Calculated properties

Within r²SCAN, Sn<sub>3</sub>Zn<sub>2</sub>O<sub>8</sub> [C2/m] (temperature: 300 K) is found to have a frequency below which heat is carried (50%) of 57 cm-1 and a frequency below which heat is carried (90%) of 125 cm-1. Within r²SCAN, BiAlRuO6 [P42nm] (at 600 K) is found to have a frequency below which heat is carried (50%) of 70 cm-1 and a frequency below which heat is carried (90%) of 205 cm-1. WMoF6 [R-3] (at 300 K) was studied in r2SCAN+U, where its frequency below which heat is carried (50%) equals 51 cm-1 and its frequency below which heat is carried (90%) equals 132 cm-1. zinc titanium nitride [I-42d] (temperature: 600 K) was studied in r²SCAN, where its frequency below which heat is carried (50%) equals 71 cm-1 and its frequency below which heat is carried (90%) equals 147 cm-1. Within r²SCAN, AlCdCe<sub>3</sub>S<sub>7</sub> [P6<sub>3</sub>] (temperature: 300 K) is found to have a frequency below which heat is carried (50%) of 33 cm-1 and a frequency below which heat is carried (90%) of 81 cm-1. MnZn<sub>4</sub>S<sub>5</sub> [P3m1] (temperature: 600 K) was studied in r²SCAN, where its frequency below which heat is carried (50%) equals 50 cm-1 and its frequency below which heat is carried (90%) equals 110 cm-1. NiTaS<sub>5</sub> [Cmcm] (temperature: 600 K) was studied in r2SCAN+rVV10, where its frequency below which heat is carried (50%) equals 56 cm-1 and its frequency below which heat is carried (90%) equals 152 cm-1. FeAlB<sub>2</sub>O<sub>6</sub> [R-3] (temperature: 600 K) was studied in r2SCAN+U, where its frequency below which heat is carried (50%) equals 141 cm-1 and its frequency below which heat is carried (90%) equals 361 cm-1.